1. CaCu2 (Fd-3m, #227): DFT (r2SCAN) cell volume 412.1 Å³, number of atoms in the cell 24
2. La4SnPbGe4 (P4/m, #83): DFT (PBEsol) cell volume 258.1 Å³, number of formula units Z 1